Na<sub>2</sub>CuHgF<sub>8</sub> [P-1] by hybrid DFT (HSE06) -> calculated band-gap energy 2.26 eV
SrMoON<sub>2</sub> [P2<sub>1</sub>/c] by hybrid DFT (HSE06) -> calculated band-gap energy 1.49 eV
Cs<sub>2</sub>RbIF<sub>6</sub> [P-1] by hybrid DFT (HSE06) -> calculated band-gap energy 4.89 eV
MgZnSe2 [Pmn21] by hybrid DFT (HSE06) -> calculated band-gap energy 3.01 eV